Q: What does DFT-r2SCAN give for C15 CaNi2 (Fd-3m)?
A: The CIELAB lightness L* is 80, the a* (CIELAB colour) is -2, the CIE 1976 b* coordinate is 12 and the colour coordinate C* (CIELAB) is 12.

Q: What does DFT-r2SCAN give for tetragonal LaCeMn2Sb2O2 (P4mm)?
A: The 5p-projected electron count per Sb site in the occupied bands is 4.2, the occupied Sb 5p band center relative to the valence band maximum is -2.89 eV, the 2p-projected electron count per O site in the occupied bands is 4.7 and the occupied O 2p band center relative to the valence band maximum is -4.59 eV.

Task: estimate the DFT-r2SCAN result for Ca5Ti2N6 (P-1).
Answer: energy above the convex hull 10 meV per atom, crystal binding energy relative to isolated atoms 5.17 eV per atom and theoretical density 3.24 g cm⁻³

Task: estimate the HSE06, as a correction to r2SCAN+rVV10 result for a (0001)-oriented hexagonal ordered W0.875Mo0.125Se2 surface (P-6m2).
Answer: ionization energy of the lowest-energy surface (HSE06) 5.21 eV and E_vac − E_C (HSE06) 3.73 eV